First-principles data

We ran HSE06 on NbAl [Fd-3m] and found that its unit cell volume (16 atoms) is 266.0 Å³.
We ran HSE06 on SnIn [C2/m, No. 12] and found that its unit cell volume is 108.2 Å³ and its number of formula units Z is 2.